First-principles data

- Ga4BiAs3 (P-43m): r2SCAN+rVV10 E_f -0.27 eV per atom
- Cd7SnP16 (P1): r2SCANh E_f -0.15 eV per atom
- VAl2 (Cmmm): PET-OMat-S (machine-learned potential) E_f -0.21 eV per atom
- Y2Si3 (Cmcm): r²SCAN E_f -0.72 eV per atom